r2SCAN+rVV10 predicts that Li<sub>4</sub>CaLaSbTe<sub>2</sub>Se (P3m1, No. 156) has a unit cell volume (10 atoms) of 258.4 Å³ and a volume per atom of 25.84 Å³.

r2SCAN+U predicts that inverse spinel CoFe<sub>2</sub>O<sub>4</sub> (Imma, No. 74) has a unit cell volume of 296.2 Å³ and a number of atoms in the cell of 28.

SevenNet-l3i5 (machine-learned potential) predicts that ZnHgTe<sub>2</sub> (P-4m2, No. 115) has a unit cell volume of 132.1 Å³ and a number of formula units Z of 1.

Stillinger-Weber (force field) predicts that Zn<sub>2</sub>HgSeTe<sub>2</sub> (I-4m2, No. 119) has a unit cell volume (12 atoms) of 335.9 Å³ and a volume per atom of 27.99 Å³.